DFT results

Calculations on SrAl2Ga2 (P-3m1) with r²SCAN yield a cell volume (5 atoms) of 119.9 Å³ and a volume per atom of 23.98 Å³.

Calculations on TiMnAu4 (#65) with GGA-PBEsol (remark: doubtful: it relaxed to a cell whose proportions differ from the given one's by over 8%) yield a cell volume (12 atoms) of 195.6 Å³.

Calculations on NbSi (Cmmm) with TPSS yield a cell volume of 63.00 Å³ and a number of atoms in the cell of 4.

Calculations on Ba2NbSnO6 (#225) with DFT-LDA yield a cell volume of 571.3 Å³ and a number of formula units Z of 4.